Q: What does r²SCAN+rVV10 give for C16H28Cu4I4N4O2S2 (space group P-1, no. 2)?
A: The rigidity modulus is 6.2 GPa, the Young's modulus of elasticity is 16.2 GPa, the ν is 0.30, the density ρ is 2.64 g/cc, the modulus of hydrostatic compression is 13.4 GPa and the universal anisotropy is 1.6.

Q: What does r²SCAN+rVV10 give for Cu3TaPo2Se2 (space group Cmm2, no. 35)?
A: The energy separation ΔE to the next valence band is 0.02 eV.

Q: What does hybrid DFT (HSE06) give for Ga3Co4Ta(100) (space group I4/mmm, no. 139) (6.1 Å slab)?
A: The theoretical Eg is 0.00 eV.

Q: What does DFT (r2SCAN) give for Pb3Si3N8 (space group P-6, no. 174) (-0.8% (0001) biaxial strain)?
A: The V/N is 13.6 Å3/atom.